First-principles data

At the r2SCAN with spin–orbit coupling level, p-type carriers in Au3AsS3 (space group R3c, no. 161) shows a highest power factor over relaxation time (300 K) of 5.9 ×10¹⁰ W/(m K² s), a highest power factor over relaxation time (600 K) of 11 ×10¹⁰ W/(m K² s) and a highest power factor over relaxation time (900 K) of 15 ×10¹⁰ W/(m K² s).
According to HSE06 with spin–orbit coupling, p-type carriers in Li6MoN4 (space group P42/nmc, no. 137) has a highest power factor over relaxation time (with a coefficient of at least 100 microvolt per K, 300 K) of 13 ×10¹⁰ W/(m K² s).
According to HSE06 with spin–orbit coupling, p-type carriers in valentinite (antimony trioxide) has a highest power factor over relaxation time (with a coefficient of at least 100 microvolt per K, 300 K) of 3.9 ×10¹⁰ W/(m K² s) and a highest power factor over relaxation time (with a coefficient of at least 100 microvolt per K, 600 K) of 14 ×10¹⁰ W/(m K² s).
At the r2SCAN with spin–orbit coupling level, p-type carriers in zinc blende indium nitride (remark: The undoped crystal's own electrons and holes change the coefficient by 10 μV/K or more up to 10²⁰ per cm³ at 300 K, up to 10²⁰ at 600 K and up to 10²⁰ at 900 K, and the second set's often at heavier doping and lower temperature too. Those values, of which some even have their sign reversed, hang on the gap, and on giving electrons and holes the same relaxation time. r2SCAN can close a real gap. HSE06 gives these bands a gap of 0.48 eV) shows a highest power factor over relaxation time (300 K) of 18 ×10¹⁰ W/(m K² s), a highest power factor over relaxation time (600 K) of 50 ×10¹⁰ W/(m K² s) and a highest power factor over relaxation time (900 K) of 86 ×10¹⁰ W/(m K² s).